| Crystal | Space group | System | measured | Method | Remark | Result |
|---|---|---|---|---|---|---|
| tetragonal Al1 Cu17 P9(301) surface | I-4m2, no. 119 | - | - | r²SCAN | - | specific surface energy 0.7 J/m2 |
| triclinic C22H40N14S4 | P-1, no. 2 | - | - | r²SCAN+rVV10 | - | S 3p PDOS per atom integrated over occupied states 4.5; VBM-referenced center of mass of the occupied S 3p partial DOS -1.11 eV |
| bixbyite In2O3 | Ia-3 | S on O's site | - | PBE0 | the host may rearrange around S_O(+4); S_O(+4) may not be converged | charge-state transition level (2+/4+) referenced to the VBM 1.19 eV |
| Ca2CoZnC | P4/mmm | - | - | r²SCAN | - | volume-normalized absorption cross section of a small nanosphere in water (400–700 nm) 21 μm²/μm³; volume-normalized absorption cross section of a small nanosphere in water (700–1350 nm) 8.4 μm²/μm³ |
| tetragonal K1 Li2 O4 V1 | I-42m, no. 121 | - | - | r²SCAN | - | hull distance 48 meV atom⁻¹; cohesive energy per atom 4.96 eV/atom; theoretical density 2.80 g/cm3 |
| ML arsenene/W (110) | - | - | - | r²SCAN+rVV10 | the sheet didn't stay whole | work of separation without relaxation 2.69 J/m2; sheet-to-surface distance 2.32 Å; work function Φ of the contact 5.05 eV; change in vacuum level upon adsorption of the 2D material -0.467 eV |
| orthorhombic Zn2SnO4 (011) [spinel (111)] covered by orthorhombic Ir3Si4 (100) | - | - | - | r²SCAN+rVV10 | this method failed a lab check: work of separation | work of separation 3.52 J/m2 |
| hexagonal Au1 Ba1 Sb1 | P63/mmc, no. 194 | - | - | r²SCAN+rVV10 | - | incompressibility 53 GPa |
| TiIn3 | I4/mmm | - | - | r²SCAN with the coupling to phonons | - | Sommerfeld constant from r2SCAN with any spin-orbit coupling correction included 5.09 mJ/(mol K²) |
| MnTa2O6 | P42/mnm | - | MnTa2O6 (manganotantalite, Pbcn): density = 8.003 g/cm³ (given as specific gravity) | r²SCAN | - | theoretical density 8.05 g/cm3; energy above the convex hull of competing phases 8 meV atom⁻¹; cohesive energy per atom 6.91 eV/atom |
| NASICON-type KZr2(AsO4)3 | - | - | - | r²SCAN | - | hull distance 0.0 meV atom⁻¹; cohesive energy per atom 5.34 eV/atom; theoretical density 3.59 g/cm3 |
| trigonal F6 Mn1 Ra2 | P-3m1, no. 164 | neutral interstitial hydrogen, 27-atom cell, from the pure elements | - | HSE | doubtful: it includes the strain energy of another functional's geometry | ΔEf 2.8 eV |